Y15MoAu16 (110) surface [Fm-3m] | r²SCAN | E_surf 1.07 J m-2
Sc4AsSe4 [I4/m] | r²SCAN | nearest-neighbour Sc–As distance 2.61 Å | nearest-neighbour Sc–Se distance 2.71 Å
MnAg3Sn4 [P-3m1] | r²SCAN | ΔE_f 0.08 eV atom⁻¹
YMgCu2 [Amm2] | r²SCAN | energy width ΔE of the hyperbolic window 0.00 eV | mean imaginary dielectric constant ε₂ due to interband transitions at wavelengths of 800 to 2500 nm 37
Ti5Co4Cu [P4/mmm] | r²SCAN | Cu local moment -0.10 μ_B
cubic KCl(110) on a rhombohedral Sr2NI(10-14) substrate | r2SCAN+rVV10 with HSE06 band edges | valence band step from Sr2NI to KCl -3.84 eV | conduction band step from Sr2NI to KCl -0.0441 eV
Ba5Ru2O10 [P6_3/mmc] | r²SCAN | calculated E_g 1.28 eV
VO2 [C2/m], for T = 300 K | r2SCAN+U | force from third-order IFCs as % of that from second-order IFCs at classical thermal displacements 15 | percentage share of four-phonon interactions in the scattering of heat-conducting phonons 4 | Wigner coherence term as a percentage of total κ_L 2
h-BN [P63/mmc], C on B's site next to Mg on B's site | HSE06 (remark: shallow levels aren't counted) | most positive stable charge state 1 e
β-GaS [P63/mmc], O on S's site, in the growth that favours it most | r2SCAN+rVV10 with HSE06 band edges | energy of defect formation with the Fermi level at the gap centre 0.70 eV
Na3LiCe3S8 [R-3m] | r²SCAN | energy spacing of the two uppermost valence bands 0.06 eV
Sc5Pd6Ga [Immm] | r²SCAN | Bader partial charge averaged over Sc sites 1.61 e | Bader partial charge averaged over Pd sites -1.36 e | Bader partial charge averaged over Ga sites 0.11 e
LaAu2Zn4 [Cmmm] | r²SCAN | unscreened plasma frequency 5.87 eV | root-mean-square Fermi velocity 7.97 ×10⁵ m/s | λ × ρ_0 11.8 ×10⁻¹⁶ Ω m² | lowest free-carrier plasma energy 3.97 eV | maximum plasma energy ħω_p 6.67 eV | best-axis ρλ 8.81 ×10⁻¹⁶ Ω m²
YRhPt2Ge2 [P-3m1] | r²SCAN | Bader partial charge averaged over Y sites 1.87 e | Bader partial charge averaged over Rh sites -0.19 e | Bader partial charge averaged over Pt sites -1.23 e | Bader partial charge averaged over Ge sites 0.39 e
ordered Cs0.5Li0.5FeBr4 [C2/m] | r2SCAN+U+rVV10 | magnetic moment per atom 0.00 μB per atom
Tb2SbSe [Pmmn] | r2SCAN+rVV10 (remark: 4f moments left out) | magnetic moment per atom 0.00 μB per atom
Mn3OF5 [P-1] | r2SCAN+U | calculated E_g 0.75 eV
Th2Cd3Sn3 [Pmmm] | r²SCAN | Th-site V_zz 3.90 ×10²¹ V/m² | quadrupole asymmetry parameter for thorium 0.47 | Th NQCC (absolute value) 293 MHz | highest Th NQR frequency 84.6 MHz
NiPtS2Br2 (01-13) surface [P-3m1] | r2SCAN+rVV10 | E_surf 0.67 J m-2
Hf6MnIn2 [P-62m] | r²SCAN | In NQCC (absolute value) 321 MHz | highest In NQR frequency 53.6 MHz
C16H11ClO [P1] | CAM-B3LYP | calculated E_g 5.78 eV
Sc5PS4 [Immm] | r²SCAN | DOS at E_F 0.47 per eV per atom
Te2PtS6 [C2/m], +1.5% uniaxial strain along [010] | HSE06+D3 | volume per atom 24.6 Å³ per atom
DyCoO3 [Pnma], at 600 K | r2SCAN+U | lattice thermal conductivity (k_L) 4.8 W m⁻¹ K⁻¹ | isotope-pure lattice thermal conductivity (LTC) 4.8 W m⁻¹ K⁻¹ | κ_ph with boundary scattering for 100 nm grains 3.6 W m⁻¹ K⁻¹ | lattice thermal diffusivity (D_lat) 1.3 mm²/s | volumetric specific heat at constant volume 3.74 MJ/(m³ K) | heat-capacity-weighted relative anharmonic linewidth (% of phonon frequency) 3.0
ordered In0.25Al0.75N [Pm], (010) in-plane biaxial strain of +1% | DD-RSH-CAM | calculated lowest direct bandgap 3.676 eV
Ba2LaTaO6 [R-3], -0.75% uniaxial strain parallel to [1-100] | rSCAN (remark: doubtful) | electron effective mass 0.76 m0
Y6WO12 [R-3], yttrium self-interstitial (Y_i) | r2SCAN with HSE06 band edges (remark: further charges may be stable) | (2+/3+) charge transition level above the VBM 2.89 eV | (2+/3+) charge transition level below the CBM 1.64 eV | (+/2+) charge transition level above the VBM 3.68 eV | (+/2+) charge transition level below the CBM 0.86 eV
Sc4IrAg3 [P4/mmm] | GGA-PBEsol | ΔE_f -0.48 eV atom⁻¹
Fe3Rh4In [P4/mmm] | r²SCAN | unscreened Drude plasma energy 4.39 eV | solar absorptance of an opaque sample 42 % | VLT (10 nm film) 16 % | energy width ΔE of the hyperbolic window 0.00 eV | mean imaginary dielectric constant ε₂ due to interband transitions at wavelengths of 800 to 2500 nm 26
body-centered cubic Nb, nonmagnetic calculation | r²SCAN | calculated density 8.56 g/cm^3 | crystal binding energy relative to isolated atoms 6.43 eV atom⁻¹ | D(E_F) 1.42 per eV per atom; vs measured: Nb (Im-3m): cohesive energy 173 kcal/mol (heat of atomisation); Nb (cubic, Im-3m): density 8.57 g/cm³ (298 K)
Mn4P6N12S [I-43m] | r²SCAN | average self-force constant of Mn 145 N/m | average self-force constant of P 765 N/m | average self-force constant of N 445 N/m | average self-force constant of S 131 N/m
TbCuP2 [I-4m2] | PET-OMat-S (machine-learned potential) | c44 65.95 GPa | polycrystalline Poisson's ratio ν (Hill average) 0.241 | longitudinal wave velocity of the polycrystalline aggregate 5.245 km s⁻¹ | polycrystalline transverse sound velocity 3.062 km s⁻¹ | Θ_D (elastic) 387.0 K